SrSc2O4 (Cmcm, #63)
functional: MACE-MPA-0 (machine-learned potential)
unit cell volume: 361.0 Å³
number of atoms in the cell: 28

Si2GeO6 (C2, #5)
functional: vdW-DF2
cell volume: 237.9 Å³
number of formula units Z: 2